Calculated properties

formula  method  remark  result
vertical WSe2/MoO3 heterostructure of monolayers  HSE06 with r2SCAN's spin-orbit shift  unreliable, as it has next to no gap  calculated band gap Eg of MoO3 3.04 eV
vertical MoS2/GaS heterostructure of monolayers  HSE06 with r2SCAN's spin-orbit shift  -  calculated band gap Eg of GaS 3.297 eV; calculated band gap Eg of MoS2 2.074 eV
vertical SnSb2Te4/TiNBr heterostructure of monolayers  HSE06 with r2SCAN's spin-orbit shift  unreliable, as it has next to no gap  calculated band gap Eg of TiNBr 1.60 eV; calculated band gap Eg of SnSb2Te4 0.585 eV
HfNBr on HfNI  HSE06 with r2SCAN's spin-orbit shift  -  calculated band gap Eg of HfNI 1.37 eV; calculated band gap Eg of HfNBr 2.97 eV
vertical WSeS/MoSSe heterostructure of monolayers  HSE06 with r2SCAN's spin-orbit shift  -  calculated band gap Eg of MoSSe 1.94 eV; calculated band gap Eg of WSeS 1.90 eV
vertical PbBi2Te4/GaS heterostructure of monolayers  HSE06 with r2SCAN's spin-orbit shift  -  calculated band gap Eg of GaS 3.30 eV
vertical SnSb2Te4/MoSi2N4 heterostructure of monolayers  HSE06 with r2SCAN's spin-orbit shift  -  calculated band gap Eg of MoSi2N4 2.40 eV; calculated band gap Eg of SnSb2Te4 0.585 eV
WS2 on WSSe  HSE06 with r2SCAN's spin-orbit shift  -  calculated band gap Eg of WSSe 1.90 eV; calculated band gap Eg of WS2 2.04 eV
PdSe2 on HfSe2  HSE06 with r2SCAN's spin-orbit shift  -  calculated band gap Eg of HfSe2 1.132 eV; calculated band gap Eg of PdSe2 2.252 eV
vertical LaOCl/SiH heterostructure of monolayers  HSE06 with r2SCAN's spin-orbit shift  -  calculated band gap Eg of SiH 2.91 eV; calculated band gap Eg of LaOCl 5.90 eV
vertical HfS2/Cu2WS4 heterostructure of monolayers  HSE06 with r2SCAN's spin-orbit shift  -  calculated band gap Eg of Cu2WS4 2.485 eV; calculated band gap Eg of HfS2 2.007 eV
vertical PtSeS/MgAl2Se4 heterostructure of monolayers  HSE06 with r2SCAN's spin-orbit shift  -  calculated band gap Eg of MgAl2Se4 2.10 eV; calculated band gap Eg of PtSeS 2.11 eV
vertical CaFI/MoxW1−xSe2 (x = 0.25) heterostructure of monolayers  HSE06 with r2SCAN's spin-orbit shift  -  calculated band gap Eg of Mo0.25W0.75Se2 1.74 eV; calculated band gap Eg of CaFI 5.25 eV
vertical MgI2/PbFI heterostructure of monolayers  HSE06 with r2SCAN's spin-orbit shift  -  calculated band gap Eg of PbFI 2.77 eV; calculated band gap Eg of MgI2 4.25 eV
vertical MoSe2/MoxW1−xTe2 (x = 0.75) heterostructure of monolayers  HSE06 with r2SCAN's spin-orbit shift  -  calculated band gap Eg of Mo0.75W0.25Te2 1.33 eV; calculated band gap Eg of MoSe2 1.79 eV
vertical PtTe2/PtSTe heterostructure of monolayers  HSE06 with r2SCAN's spin-orbit shift  -  calculated band gap Eg of PtSTe 1.23 eV; calculated band gap Eg of PtTe2 0.646 eV
vertical MoSi2N4/HgI2 heterostructure of monolayers  HSE06 with r2SCAN's spin-orbit shift  -  calculated band gap Eg of HgI2 2.56 eV; calculated band gap Eg of MoSi2N4 2.40 eV
WTe2 on Mo0.25W0.75Te2  HSE06 with r2SCAN's spin-orbit shift  -  calculated band gap Eg of Mo0.25W0.75Te2 1.223 eV; calculated band gap Eg of WTe2 1.139 eV
vertical SnS/GeSe heterostructure of monolayers  HSE06 with r2SCAN's spin-orbit shift  -  calculated band gap Eg of GeSe 1.82 eV; calculated band gap Eg of SnS 2.13 eV
vertical PtSTe/WS2 heterostructure of monolayers  HSE06 with r2SCAN's spin-orbit shift  -  calculated band gap Eg of WS2 2.04 eV; calculated band gap Eg of PtSTe 1.23 eV